{"compound": "orthorhombic Ca-Ag-Zn compound CaAg2Zn", "space_group": "Pnma", "method": "DFT-r2SCAN", "perceptual lightness L*": 88, "a*": -1, "CIELAB yellow-blue coordinate b*": 6, "C*_ab": 6}
{"compound": "BaAl4O7", "space_group": "C2/c", "method": "DFT-r2SCAN", "mean Ba on-site force constant [N/m]": 103, "mean Al on-site force constant [N/m]": 461, "mean O on-site force constant [N/m]": 290}
{"compound": "monoclinic rubidium sodium rhenium oxide (Rb2Na3ReO6)", "space_group": "C2/m", "system": "O-site vacancy, Wyckoff site 4i, x = 0.3, y = 0, z = 0.67", "method": "r2SCAN with HSE06 band edges", "remark": "further charges may be stable", "free-to-bound emission linewidth at 300 K (hole capture in charge state +1) [eV]": 0.61}
{"compound": "tetragonal Sr-Pd-Ga compound SrPdGa3", "space_group": "I4mm", "method": "DFT-r2SCAN", "plasma frequency ω_p [eV]": 5.78, "RMS Fermi velocity [×10⁵ m/s]": 8.32, "interconnect figure of merit ρλ [×10⁻¹⁶ Ω m²]": 12.6, "plasma frequency along the direction where it is lowest [eV]": 5.23, "plasma frequency along the direction where it is highest [eV]": 6.04, "electrical resistivity times electron mean free path (ρ·λ) for transport along the best axis [×10⁻¹⁶ Ω m²]": 11.3}